First-principles data

Compound; Space group; Theory; Result
Sc6Cu2Ga; Immm, #71; r²SCAN; "magnetization 0.024 T; spin polarization at E_F -7 %"
Y4In3Ga; Pmm2, #25; r²SCAN; "magnetization 0.046 T; spin polarization at E_F 36 %"
Nb2Co3Pt4; C2/m, #12; r²SCAN; "magnetization 0.49 T; spin polarization at E_F -22 %"
BaPu4S8; C2/m, #12; r²SCAN+rVV10; "magnetization 0.50 T; spin polarization at E_F 100 %"
LaCeGeSi; Amm2, #38; r²SCAN; "magnetization 0.14 T; spin polarization at E_F -2 %"
CoIr2Ga4; R-3m, #166; r²SCAN; "magnetization 0.12 T; spin polarization at E_F -44 %"
Hf4Co2IrCu; R-3m, #166; r²SCAN; "magnetization 0.18 T; spin polarization at E_F 67 %"
CrP2O7; P21/c, #14; r²SCAN+U; magnetization 0.19 T
Rh2IrO6; P42/mnm; r²SCAN; "magnetization 0.061 T; spin polarization at E_F 38 %"
LaFe2GeSi; I4mm; r²SCAN; "magnetization 0.69 T; spin polarization at E_F -22 %"
CsAmNb2O7; Pmc21, #26; r²SCAN; magnetization 0.42 T
Na2FeOsO6; C2/m, #12; r²SCAN+U; "magnetization 0.43 T; spin polarization at E_F -100 %"
Cs3Rb2(O2)4; C2/m, #12; r²SCAN+rVV10; "magnetization 0.11 T; spin polarization at E_F -100 %"
Cr5Rh; P4/mmm, #123; r²SCAN; "magnetization 0.46 T; spin polarization at E_F 84 %"
Ni2NbGa; P63/mmc; r²SCAN; "magnetization 0.044 T; spin polarization at E_F 35 %"
Sc5In2Sb; I4/mcm, #140; r²SCAN; "magnetization 0.14 T; spin polarization at E_F 64 %"
Li2Ni5O10; C2/m; r²SCAN+U; magnetization 0.14 T
Rb5GdO4; Pmmn, #59; r²SCAN+rVV10; magnetization 0.33 T
Ti3Te3S; P21/m; r²SCAN; "magnetization 0.072 T; spin polarization at E_F 25 %"
SrLaMnRuO6; Pc, #7; r²SCAN+U; magnetization 0.18 T
VFe6Si; P4/mmm, #123; r²SCAN; "magnetization 1.51 T; spin polarization at E_F -51 %"
YCo2Al2B; P4/mmm, #123; r²SCAN; "magnetization 0.18 T; spin polarization at E_F 23 %"
Y5AuIn4; P4/mmm, #123; r²SCAN; "magnetization 0.004 T; spin polarization at E_F 3 %"
NiBrF2; R-3m, #166; r²SCAN+U+rVV10; "magnetization 0.34 T; spin polarization at E_F 0.0 %"